Simulation summary

GFN1-xTB (tight binding) gives B4NP3 (Pmm2) a unit-cell volume of 82.57 Å³ and a number of atoms in the cell of 8.
DFT (LDA) predicts that VPtGa (P6$_{3}$/mmc, No. 194) (remark: not the ground state; doubtful) has a unit-cell volume (Z = 2) of 83.02 Å³.
DFT-r2SCAN predicts that Y$_{2}$Co$_{7}$B$_{3}$ (P6/mmm, No. 191) has a unit-cell volume of 276.5 Å³ and a number of atoms in the cell of 24.
DFT-HSE06 predicts that Al2Se5 (I4/m) has a unit-cell volume of 351.9 Å³ and a number of formula units Z of 2.
PET-OMat-S (machine-learned potential) gives LaCu$_{3}$Pt$_{2}$ (P6/mmm, No. 191) a unit-cell volume (Z = 1) of 103.0 Å³ and a volume per atom of 17.16 Å³.
r²SCAN+rVV10 gives CsCu$_{2}$TaTe$_{2}$S$_{2}$ (Ama2, No. 40) a unit-cell volume (32 atoms) of 898.9 Å³.
PET-OMAD-S (machine-learned potential) gives alpha-CsPbCl$_{3}$ a unit-cell volume of 177.2 Å³ and a number of atoms in the cell of 5.
DFT-r2SCAN predicts that NaSc₆HfTa₂C₆Cl₆ (C2/m) has a unit-cell volume of 716.8 Å³, a number of formula units Z of 2 and a volume per atom of 16.29 Å³.
DFT (LDA) predicts that Co$_{4}$Rh (I4/m, No. 87) has a unit-cell volume of 107.8 Å³ and a number of atoms in the cell of 10.
DFT-r2SCAN gives CsHf$_{3}$Ru$_{3}$Ir$_{8}$Sb$_{2}$ (P4/mmm, No. 123) a unit-cell volume (17 atoms) of 321.8 Å³.
r²SCAN+rVV10 gives CaTlSCl (R3m) a unit-cell volume (hexagonal axes) of 329.5 Å³ and a number of atoms in the cell of 12.
PET-OMat-S (machine-learned potential) gives HfFeSi (Pnma) a unit-cell volume of 173.6 Å³ and a number of formula units Z of 4.